Computed values

r2SCAN+rVV10 gives a (10-1)-oriented SnV4O12 surface (space group P-1) a surface energy γ of 0.83 J m-2.
HSE06 + spin-orbit coupling predicts that Sr2ScTaS6 (space group P21/c) has an intrinsic Seebeck coefficient along the direction of highest electrical conductivity at 900 K of -548 μV/K, a thermoelectric power of the undoped crystal along its second-best conducting axis at 900 K of -444 μV/K and an undoped Seebeck coefficient along the third-best conducting direction at 900 K of -272 μV/K.
r2SCAN gives Ba4Zn4N (space group I4/mmm) (remark: metallic, and in good metals electrons carry most of the heat) a Pugh's ductility index (B/G) of 1.84, a longitudinal speed of sound of 2.97 km s⁻¹, a transverse speed of sound of 1.67 km s⁻¹, a mean sound speed of 1.86 km s⁻¹, a Debye temperature θD of 177 K and a κ_min of 0.36 W/m·K.
r2SCAN predicts that ScZrRuAg (space group P4mm) has a silver 4d occupation number per atom of 9.7 and an occupied Ag 4d band center relative to the Fermi level of -5.40 eV.
r2SCAN gives a pair made of a Sn atom occupying an In lattice site and a C atom occupying an O lattice site in bixbyite diindium trioxide (remark: C_O–Sn_In(+7) has rearranged away from the named sites; C_O–Sn_In(+7) may not be converged; C_O–Sn_In(+5) may not be converged) a (7+/5+) thermodynamic transition level above the valence band edge of -0.34 eV.
PBEsol gives MgSc4Ir2 (space group R-3m) a formation energy per atom of -0.62 eV/atom.
HSE06 gives lacunar spinel AlMo4S8 (space group F-43m) a calculated Eg (direct) of 1.11 eV.
r2SCAN with HSE06 band edges predicts that a Fe atom occupying a Ca lattice site in Ca3BN3 (space group P4/mmm) (at (0, 0, 0) on Wyckoff site 1a, growth optimized to form this defect) has a formation energy E_f of the defect with charge +2 for a Fermi level at the top of the valence band of 1.51 eV, a formation energy E_f of the defect with charge +1 for a Fermi level at the top of the valence band of 1.34 eV, a formation energy E_f of the defect with charge 0 for a Fermi level at the top of the valence band of 2.15 eV, a formation energy E_f of the defect with charge -1 for a Fermi level at the top of the valence band of 3.74 eV and a formation energy E_f of the defect with charge -2 for a Fermi level at the top of the valence band of 5.67 eV.
r2SCAN predicts that Pd9Cu3B5 (space group P-62m) has an abs. cross section per particle volume (small sphere in water, 400–700 nm) of 17 μm²/μm³ and an abs. cross section per particle volume (small sphere in water, 700–1350 nm) of 4.2 μm²/μm³.
MACE-MPA-0+D3(BJ) (machine-learned potential) predicts that a 2D form of Hf2SSe3 (space group P21/m) (layer count 1) has a cleavage energy Ecl of 0.44 J m-2.
HSE06 predicts that interstitial O in amorphous Hf2Si2O5N2 (mean over sites) (remark: this method failed its lab check in oxides; a learned potential made the glass) has a (0/2-) thermodynamic transition level above the valence band edge of 1.64 eV and a (0/2-) thermodynamic transition level below the conduction band edge of 2.75 eV.
r2SCAN+U predicts that ZnUF6 (space group C2/m) has a valence-band separation Ev1 − Ev2 within the VBM spin channel of 0.19 eV and an absolute energy difference between the majority- and minority-spin VBMs of 2.81 eV.